DFT results

BaSrAuSb (barium strontium gold antimonide) in P4/nmm, temperature: 300, bands: hse06, carriers: holes, doping: 19
functional: AMSET without the carriers' screening of phonons (r2SCAN's bands fitted to HSE06's, with spin-orbit coupling)
Seebeck coefficient with 10¹⁹ holes per cm³ at 300 K by AMSET: 337 μV/K